Calculated properties

According to r2SCAN meta-GGA, monoclinic TiTaP2 (Pc) has an average distance d_avg from Ti to the 6 nearest atoms of 2.529 Å and an average distance d_avg from Ta to the 6 nearest atoms of 2.525 Å.